Compound & Space group & Method & Result \\
\hline
Nb$_4$In$_2$CN & No. 164 & r2SCAN & E above hull 61 meV atom⁻¹; E$_{coh}$ per atom 5.96 eV atom⁻¹; total DOS at the Fermi energy 0.51 per eV per atom; bare linear specific-heat coefficient γ$_b$ 9.68 mJ/(mol K²); mass per unit volume 8.30 g/cm³ \\
Ag$_8$In$_2$Ga$_3$ & No. 10 & r2SCAN & E above hull 68 meV atom⁻¹; E$_{coh}$ per atom 2.76 eV atom⁻¹; total DOS at the Fermi energy 0.29 per eV per atom; bare linear specific-heat coefficient γ$_b$ 8.8 mJ/(mol K²); mass per unit volume 9.02 g/cm³ \\
CsTl2Br4 & Cmcm & r2SCAN+rVV10 & E above hull 83 meV atom⁻¹; E$_{coh}$ per atom 2.75 eV atom⁻¹; total DOS at the Fermi energy 0.51 per eV per atom; bare linear specific-heat coefficient γ$_b$ 8.47 mJ/(mol K²); mass per unit volume 5.65 g/cm³; ΔE$_f$ with SOC -1.079 eV atom⁻¹ \\
scandium monogermanide (ScGe) & No. 62 & r2SCAN & E above hull 13 meV atom⁻¹; E$_{coh}$ per atom 4.84 eV atom⁻¹; total DOS at the Fermi energy 0.42 per eV per atom; bare linear specific-heat coefficient γ$_b$ 1.96 mJ/(mol K²); mass per unit volume 5.13 g/cm³ \\
ScMgPdAu & No. 216 & r2SCAN & E above hull 5 meV atom⁻¹; E$_{coh}$ per atom 4.12 eV atom⁻¹; total DOS at the Fermi energy 0.51 per eV per atom; bare linear specific-heat coefficient γ$_b$ 4.80 mJ/(mol K²); mass per unit volume 8.79 g/cm³; ΔE$_f$ with SOC -0.815 eV atom⁻¹ \\
YbLu2Po4 & P2/m & r2SCAN+rVV10 & E above hull 9 meV atom⁻¹; E$_{coh}$ per atom 4.31 eV atom⁻¹; total DOS at the Fermi energy 0.18 per eV per atom; bare linear specific-heat coefficient γ$_b$ 2.94 mJ/(mol K²); mass per unit volume 9.34 g/cm³; ΔE$_f$ with SOC -1.152 eV atom⁻¹ \\
La$_4$ZnGa$_2$ & No. 166 & r2SCAN & E above hull 66 meV atom⁻¹; E$_{coh}$ per atom 3.72 eV atom⁻¹; total DOS at the Fermi energy 0.92 per eV per atom; bare linear specific-heat coefficient γ$_b$ 15.26 mJ/(mol K²); mass per unit volume 6.14 g/cm³ \\
Cs$_3$CaV$_2$O$_8$ & No. 12 & r2SCAN & E above hull 63 meV atom⁻¹; E$_{coh}$ per atom 5.08 eV atom⁻¹; total DOS at the Fermi energy 0.43 per eV per atom; bare linear specific-heat coefficient γ$_b$ 14.3 mJ/(mol K²); mass per unit volume 4.07 g/cm³ \\
BaAg$_6$Ge$_2$ & No. 123 & r2SCAN & E above hull 41 meV atom⁻¹; E$_{coh}$ per atom 3.17 eV atom⁻¹; total DOS at the Fermi energy 0.30 per eV per atom; bare linear specific-heat coefficient γ$_b$ 6.39 mJ/(mol K²); mass per unit volume 8.34 g/cm³ \\
Nb$_3$Rh$_2$Pd & No. 123 & r2SCAN & E above hull 20 meV atom⁻¹; E$_{coh}$ per atom 6.12 eV atom⁻¹; total DOS at the Fermi energy 0.78 per eV per atom; bare linear specific-heat coefficient γ$_b$ 11.10 mJ/(mol K²); mass per unit volume 10.36 g/cm³ \\
CsRb$_3$Zn$_2$F$_9$ & No. 164 & r2SCAN & E above hull 40 meV atom⁻¹; E$_{coh}$ per atom 3.57 eV atom⁻¹; total DOS at the Fermi energy 0.29 per eV per atom; bare linear specific-heat coefficient γ$_b$ 10.2 mJ/(mol K²); mass per unit volume 4.23 g/cm³ \\
LaRh$_2$Bi$_2$ & No. 11 & r2SCAN & E above hull 13 meV atom⁻¹; E$_{coh}$ per atom 4.48 eV atom⁻¹; total DOS at the Fermi energy 0.64 per eV per atom; bare linear specific-heat coefficient γ$_b$ 7.50 mJ/(mol K²); mass per unit volume 10.67 g/cm³; ΔE$_f$ with SOC -0.550 eV atom⁻¹ \\